- VNa<sub>2</sub>RbO<sub>4</sub> in I-42m: SCAN+rVV10 conventional cell volume 244.0 Å³, number of atoms in the cell 16, volume per atom 15.25 Å³
- SnGe<sub>3</sub>Pb<sub>6</sub> in I-4m2: PBEsol unit-cell volume 694.8 Å³, number of formula units Z 2, volume per atom 34.74 Å³
- ZrBaO<sub>3</sub> in R-3: HSE06 unit cell volume (hexagonal axes, 30 atoms) 489.1 Å³, volume per atom 16.30 Å³
- InBN<sub>2</sub> in Cmm2: rev-vdW-DF2 cell volume V (8 atoms) 112.8 Å³
- B2 AuY in Pm-3m: r2SCAN volume of the unit cell (Z = 1) 46.08 Å³
- SnBaTl<sub>4</sub>Te<sub>4</sub> in R-3m: r2SCAN+rVV10 unit cell volume (hexagonal axes, 30 atoms) 1100 Å³, volume per atom 36.65 Å³
- NbPb<sub>2</sub>LuO<sub>6</sub> in P4/mmm: CHGNet 0.3.0 (machine-learned potential) unit cell volume (Z = 1) 146.6 Å³
- CdI2-type TiCl<sub>2</sub>: r2SCAN+D3 cell volume 65.04 Å³, number of atoms in the cell 3, volume per atom 21.68 Å³
- Y<sub>2</sub>La<sub>2</sub>O in P4/mmm: r2SCAN unit-cell volume 134.9 Å³, number of formula units Z 1, volume per atom 26.99 Å³
- ZnLi<sub>2</sub>GeS<sub>4</sub> in I-42m: r2SCAN+SOC cell volume (16 atoms) 315.1 Å³
- AuGeSb in P3m1: PET-OMat-S (machine-learned potential) (remark: doubtful: it relaxed to a cell whose proportions differ from the given one's by over 8%) unit-cell volume (Z = 1) 68.03 Å³
- Fe3Co10Pt in P3m1: SevenNet-l3i5 (machine-learned potential) unit cell volume (14 atoms) 156.0 Å³, volume per atom 11.14 Å³
- Cu7NiO8 in P4/mmm: r2SCAN+U volume of the unit cell 159.8 Å³, number of atoms in the cell 16
- Zn<sub>3</sub>Co in Pm-3m: r2SCAN+rVV10 unit cell volume (Z = 1) 50.04 Å³, volume per atom 12.51 Å³
- Cu<sub>2</sub>CaO<sub>3</sub> in Cmmm: r2SCAN conventional cell volume 142.0 Å³, number of formula units Z 2, volume per atom 11.83 Å³
- AlZn<sub>2</sub>CuTe<sub>4</sub> in I-42m: r2SCAN+rVV10 unit-cell volume 441.0 Å³, number of formula units Z 2, volume per atom 27.56 Å³
- ZrGeO<sub>4</sub> in I4<sub>1</sub>/a: MS2 volume of the conventional unit cell 251.0 Å³, number of atoms in the cell 24, volume per atom 10.46 Å³
- ZrHf<sub>3</sub>C<sub>4</sub> in P4/mmm: PBE volume of the unit cell 101.9 Å³, number of formula units Z 1, volume per atom 12.74 Å³
- Al<sub>2</sub>CuRu in P4/mmm: BEEF-vdW unit cell volume 54.25 Å³, number of atoms in the cell 4
- BiTeSe<sub>4</sub> in P2/m: rev-vdW-DF2 unit cell volume (Z = 1) 165.5 Å³
- Hf<sub>3</sub>SiO<sub>8</sub> in I-42m: PBEsol unit cell volume (Z = 2) 248.8 Å³
- B2 BaTe: vdW-DF3-opt2 cell volume V (Z = 1) 74.05 Å³
- NbAs<sub>2</sub> in C2/m: r2SCAN cell volume V 218.6 Å³, number of atoms in the cell 12
- LaNa<sub>2</sub>Cs<sub>3</sub>F<sub>9</sub> in P-3m1: r2SCAN unit cell volume 290.1 Å³, number of formula units Z 1
- antiperovskite InSc<sub>3</sub>C: PBEsol unit cell volume (Z = 1) 91.48 Å³, volume per atom 18.30 Å³
- B2 AgF: vdW-DF-cx volume of the conventional unit cell 25.88 Å³, number of formula units Z 1
- WCl<sub>3</sub> in Pm-3m: SevenNet-0 (machine-learned potential) volume of the unit cell 118.6 Å³, number of atoms in the cell 4
- zinc-blende BeS in F-43m: PBEsol unit cell volume 113.5 Å³, number of formula units Z 4
- MnInO<sub>3</sub> in P6<sub>3</sub>/mmc: MACE-MPA-0 (machine-learned potential) (remark: not the ground state) conventional cell volume 122.1 Å³, number of formula units Z 2
- Al<sub>6</sub>O in R-3m: MACE-MPA-0 (machine-learned potential) unit cell volume (hexagonal axes, Z = 6) 909.7 Å³, volume per atom 21.66 Å³
- palmierite-type Sr<sub>3</sub>P<sub>2</sub>O<sub>8</sub>: vdW-DF-cx unit-cell volume (hexagonal axes, 39 atoms) 494.5 Å³
- AlScO<sub>3</sub> in Cm: MACE-MPA-0 (machine-learned potential) volume of the unit cell 220.6 Å³, number of formula units Z 4, volume per atom 11.03 Å³